Computed values

Calculations on BiSnTe₃ (space group P2₁/m, no. 11) with rev-vdW-DF2 yield a unit cell volume of 332.0 Å³, a number of formula units Z of 2 and a volume per atom of 33.20 Å³. Calculations on Rh₂ZnMgN₂ (space group P4/mmm, no. 123) with r2SCAN yield a cell volume of 71.54 Å³, a number of formula units Z of 1 and a volume per atom of 11.92 Å³. Calculations on rhombohedral elemental bismuth with AM05 yield a unit cell volume (hexagonal axes, 6 atoms) of 208.6 Å³. Calculations on CuAuCa₄ (space group I422, no. 97) with SOGGA11 yield a unit-cell volume (Z = 2) of 382.9 Å³. With r2SCAN, we obtain for CsSbTeO₆ (space group P312, no. 149) a unit cell volume of 164.0 Å³ and a number of formula units Z of 1. Calculations on RbO₂Cl (space group Cmcm, no. 63) with SevenNet-l3i5 (machine-learned potential) (remark: doubtful: it relaxed to a cell whose proportions differ from the given one's by over 8%) yield a volume of the conventional unit cell of 356.8 Å³ and a number of formula units Z of 4. Calculations on CoTaSi (space group F4̄3m, no. 216) with LDA yield a volume of the unit cell of 169.7 Å³ and a number of atoms in the cell of 12. Calculations on Ba2TiSnO6 (space group Fm-3m) with r2SCAN yield a unit-cell volume of 536.1 Å³ and a number of formula units Z of 4. Calculations on ZnCs₂Ge₃Se₈ (space group P2₁2₁2₁, no. 19) with B3LYP (remark: it relaxed far from the starting structure) yield a volume of the unit cell of 2056 Å³, a number of atoms in the cell of 56 and a volume per atom of 36.71 Å³. Calculations on delta-hafnium(III) nitride with PBEsol yield a unit-cell volume (8 atoms) of 90.54 Å³. With r2SCAN, we obtain for Mo₄AlN₅ (space group P2₁2₁2, no. 18) a unit cell volume (Z = 8) of 852.8 Å³. With optB86b-vdW, we obtain for AlLi₂BS₄ (space group I4̄, no. 82) a unit-cell volume of 276.5 Å³ and a number of formula units Z of 2. Calculations on ordered Ta₀.₂₅Nb₀.₇₅P (space group Pmmm, no. 47) with rSCAN yield a conventional cell volume (8 atoms) of 129.1 Å³. Calculations on Sn₃Ge₂Si (space group P3m1, no. 156) with SevenNet-l3i5 (machine-learned potential) yield a unit cell volume (Z = 1) of 172.7 Å³. With MACE-MPA-0 (machine-learned potential), we obtain for Pd3In (space group Pm-3m) a volume of the unit cell of 67.20 Å³ and a number of atoms in the cell of 4. Calculations on AuPt (space group R3̄m, no. 166) with optB88-vdW yield a cell volume V (hexagonal axes, Z = 3) of 100.6 Å³.